First-principles data

When a sheet of monoclinic ReMo4S8Se2 (No. 8) (1 layer) is calculated with r²SCAN+D3(BJ) (remark: doubtful: the average over energy may be far from the value at the Fermi level itself, and can even change the other way), the density of states within about 0.2 eV of the Fermi level is 0.501 states/eV per atom. When Tl5AuCl4 (I4/m) is calculated with r²SCAN+rVV10, the field gradient Vzz (Cl) is -0.36 ×10²¹ V/m², the field gradient's asymmetry (Cl) is 0.56, the quadrupole coupling size (Cl) is 0.717 MHz and the highest NQR line (Cl) is 0.377 MHz. We ran r²SCAN+rVV10 on monoclinic ScAuBaTe3 (No. 12) and found that its states at Fermi level with spin-orbit coupling is 0.008 per eV per atom. We ran r²SCAN+rVV10 on the (0001) surface of 2H-SnS2 (P-3m1) and found that its surface energy is 0.14 J/m2. We ran DFT (r2SCAN) on monoclinic Ir8NbLi (No. 8) and found that its magnetic moment is 0.00 μB/atom. We ran DFT (r2SCAN) on rhombohedral La8CO4N3 (No. 166) and found that its states at the Fermi level per eV per atom of its element (La 5d) is 0.43, its states at the Fermi level per eV per atom of its element (La 4f) is 0.069, its states at the Fermi level per eV per atom of its element (C 2p) is 0.10, its states at the Fermi level per eV per atom of its element (O 2p) is 0.036 and its states at the Fermi level per eV per atom of its element (N 2p) is 0.042. When orthorhombic Fe2GaO5B (No. 55) is calculated with r²SCAN+U, the energy above hull is 0.0 meV/atom and the density is 5.10 g/cm³. When trigonal SnCuAs (No. 156) is calculated with DFT (r2SCAN), the resistivity times mean free path along worst axis is 33.4 ×10⁻¹⁶ Ω m². We ran r²SCAN+U on rhombohedral AlCdO2 (No. 166) and found that its density is 6.05 g/cm³, its energy above competing phases is 208 meV/atom and its states at Fermi level is 0.44 per eV per atom. We ran r²SCAN+rVV10 on triclinic C13H10CrO5 (No. 2) and found that its hole mass (at 22° from [111]) is 28 m_e. When holes in YWN3 (C2/c) is calculated with HSE06+SOC, the Seebeck coefficient at 600 K (doping 1e+18 per cm³) is 633 μV/K, the Seebeck coefficient at 600 K (doping 1e+19 per cm³) is 435 μV/K, the Seebeck coefficient at 600 K (doping 1e+20 per cm³) is 245 μV/K and the Seebeck coefficient at 600 K (doping 1e+21 per cm³) is 108 μV/K. We ran DFT (r2SCAN) on monoclinic Mn2Ba2P2N (No. 12) and found that its quadrupole coupling size (Mn) is 44.8 MHz, its highest NQR line (Mn) is 12.9 MHz, its field gradient Vzz (P) is -1.47 ×10²¹ V/m², its field gradient's asymmetry (P) is 0.17, its field gradient Vzz (N) is -0.96 ×10²¹ V/m² and its field gradient's asymmetry (N) is 0.45.